{"formula": "GaKCs2F6", "sg": "#225", "xc": "r²SCAN", "unit-cell volume (40 atoms) [Å³]": 724.8}
{"formula": "Cd2Pb4S3Se3", "sg": "#12", "xc": "MACE-MPA-0 (machine-learned potential)", "unit-cell volume [Å³]": 636.6, "number of atoms in the cell": 24}
{"formula": "PtSiS", "sg": "#14", "xc": "r²SCAN", "unit-cell volume (12 atoms) [Å³]": 201.8, "volume per atom [Å³]": 16.82}
{"formula": "PbGeSi3", "sg": "#44", "xc": "PET-OMat-S (machine-learned potential)", "unit-cell volume [Å³]": 493.7, "number of atoms in the cell": 20}